Y4N2S3 (Pnnm, no. 58), sulfur vacancy defect, at (x, y, z) = (0.3, 0.8, 0), Wyckoff 4g; r²SCAN with HSE06 band edges (remark: further charges may be stable); double donor level (+2/+1) above Ev 1.93 eV; double donor level (+2/+1) below Ec 0.20 eV; donor level (+1/0) below Ec 0.05 eV